formula & symmetry & case & theory & result \\
\hline
NaBC & P6₃/mmc & +1.5% biaxial strain in the (0001) plane & r2SCAN meta-GGA & lowest optical phonon at the zone centre (negative if imaginary) 160.4 cm⁻¹; mean electronic relative permittivity 7.915; long-wavelength refractive index (mean over directions) 2.813 \\
MoWS₄ & P-6m2 & - & rev-vdW-DF2 & lowest optical phonon at the zone centre (negative if imaginary) 28.76 cm⁻¹ \\
CaAg2In & Fm-3m & at 1.5 GPa & PET-MAD-S 1.6 (machine-learned potential) & lowest optical phonon at the zone centre (negative if imaginary) 79.27 cm⁻¹ \\
VY₂AsO₈ & I-4m2 & - & DFT (PBEsol) & lowest optical phonon at the zone centre (negative if imaginary) 86.50 cm⁻¹; mean electronic relative permittivity 3.952; mean lattice thermal conductivity at 300 K 8.467 W/(m K); lattice thermal conductivity across the c axis at 300 K 7.340 W/(m K); lattice thermal conductivity along the c axis at 300 K 10.72 W/(m K); mean lattice thermal conductivity at 300 K with a single isotope of each element 8.474 W/(m K) \\
La₂Se₃ & P-3m1 & - & r2SCAN+D3(BJ) & lowest optical phonon at the zone centre (negative if imaginary) 68.44 cm⁻¹; mean electronic relative permittivity 7.119; long-wavelength refractive index (mean over directions) 2.668; birefringence (extraordinary less ordinary index) -0.031 \\
Ge3SeTe2 & P3m1 & - & HSE06 hybrid DFT & lowest optical phonon at the zone centre (negative if imaginary) 52.88 cm⁻¹ \\
In₂Ba₂O₅ & P4/mmm & - & HSE06 hybrid DFT & lowest optical phonon at the zone centre (negative if imaginary) 45.12 cm⁻¹ \\
AuAgPt₂ & P2/m & - & DFT (PBEsol) & lowest optical phonon at the zone centre (negative if imaginary) 71.68 cm⁻¹ \\
Be₄S₃O & P-43m & on the lattice of Be4Se3O & r2SCAN meta-GGA & lowest optical phonon at the zone centre (negative if imaginary) 73.97 cm⁻¹; mean electronic relative permittivity 4.597; long-wavelength refractive index (mean over directions) 2.144; birefringence (extraordinary less ordinary index) 0.000 \\
Ga₅Y₃O₄ & C2 & - & r2SCAN meta-GGA & lowest optical phonon at the zone centre (negative if imaginary) -172.9 cm⁻¹ \\
CuS & P63mc & +2.4% biaxial strain in the (0001) plane, other dimensions held & DFT (PBEsol) & lowest optical phonon at the zone centre (negative if imaginary) 24.37 cm⁻¹ \\
YZnCa₂ & P4mm & - & DFT (PBEsol) & lowest optical phonon at the zone centre (negative if imaginary) 90.57 cm⁻¹; resistivity from phonons at 300 K (in the basal plane) 93.83 μΩ cm; resistivity from phonons at 300 K (along c) 89.25 μΩ cm; electron-phonon coupling constant λ 0.472; electrons' mean free path at 300 K 3.000 nm \\